Computed values

Q: What does PET-OMat-S (machine-learned potential) give for chalcopyrite silver gallium ditelluride?
A: The conventional cell volume (Z = 4) is 507.6 Å³ and the volume per atom is 31.73 Å³.

Q: What does DFT (PBEsol) give for CrW2Ni9 (P-3m1)?
A: The unit-cell volume is 136.8 Å³ and the number of atoms in the cell is 12.

Task: estimate the DFT (r2SCAN) result for dicopper tin trisulfide (Cu2SnS3) (Imm2).
Answer: unit-cell volume 239.8 Å³, number of formula units Z 2 and volume per atom 19.98 Å³

Task: estimate the DFT (r2SCAN) result for α-Fe2O3 (R-3c).
Answer: cell volume V (hexagonal axes) 298.8 Å³ and number of atoms in the cell 30

Q: What does r2SCAN+U give for Mg30ZnVO32 (P4/mmm)?
A: The unit-cell volume is 597.8 Å³ and the number of atoms in the cell is 64.

Task: estimate the BEEF-vdW result for Ti6Nb3NiPd2 (Cmmm).
Answer: unit cell volume 392.2 Å³ and number of formula units Z 2

Q: What does CHGNet 0.3.0 (machine-learned potential) give for GeSiO4 (I41md)?
A: The unit cell volume is 212.5 Å³ and the number of formula units Z is 4.

Q: What does PET-MAD-S 1.6 (machine-learned potential) give for Ca2Mg2AsTe2Cl (Imm2)?
A: The unit cell volume is 435.7 Å³ and the number of formula units Z is 2.

Q: What does DFT (r2SCAN) give for ErNi2Sn2 (P2_1/m)?
A: The volume of the conventional unit cell (Z = 2) is 188.4 Å³ and the volume per atom is 18.84 Å³.

Q: What does DFT (PBEsol) give for InAlPAs (Pmm2)?
A: The volume of the conventional unit cell is 96.09 Å³ and the number of atoms in the cell is 4.

Q: What does DFT (PBE) give for zirconium disulphide (ZrS2) (P6_3mc)?
A: The unit cell volume is 161.8 Å³ and the number of atoms in the cell is 6.

Task: estimate the CHGNet 0.3.0 (machine-learned potential) result for 2H-germanium.
Answer: unit-cell volume 95.43 Å³ and number of atoms in the cell 4

Task: estimate the optB88-vdW result for AuGaSTe (Fmmm).
Answer: volume of the unit cell 758.3 Å³ and number of atoms in the cell 32

Q: What does DFT (r2SCAN) give for Ga5P4Sb (R3m)?
A: The conventional cell volume (hexagonal axes) is 655.0 Å³ and the number of formula units Z is 3.

Q: What does PET-OMat-S+D3(BJ) (machine-learned potential) give for Zn10S6Te3Se (P1)?
A: The conventional cell volume (20 atoms) is 442.3 Å³.

Task: estimate the r2SCAN+rVV10 result for LiTe7 (Pm-3m).
Answer: unit cell volume 242.5 Å³, number of formula units Z 1 and volume per atom 30.31 Å³

Q: What does PET-OMat-S (machine-learned potential) give for HfTiSi4 (F222)?
A: The unit cell volume is 366.4 Å³ and the number of formula units Z is 4.

Task: estimate the DFT (r2SCAN) result for Mg3NiSi3 (C2/m).
Answer: conventional cell volume (28 atoms) 463.7 Å³

Q: What does PBE0 give for pyrochlore yttrium dititanate (Fd-3m)?
A: The volume of the unit cell is 1020 Å³ and the number of formula units Z is 8.

Task: estimate the revPBE+D3(BJ) result for CaZn2As2 (P-3m1).
Answer: cell volume V (5 atoms) 101.2 Å³

Q: What does r2SCAN+D4 give for Hf3SbS (P4/nmm)?
A: The unit-cell volume (Z = 2) is 205.1 Å³.

Task: estimate the DFT (r2SCAN) result for Ca4LaMg5 (P4/mmm).
Answer: conventional cell volume (Z = 1) 315.1 Å³ and volume per atom 31.51 Å³

Q: What does DFT (r2SCAN) give for NbSiC2 (R3m)?
A: The unit cell volume (hexagonal axes, Z = 3) is 147.6 Å³.

Task: estimate the r2SCAN+rVV10 result for TiMoPtAl5 (Pmm2).
Answer: volume of the conventional unit cell 120.2 Å³ and number of formula units Z 1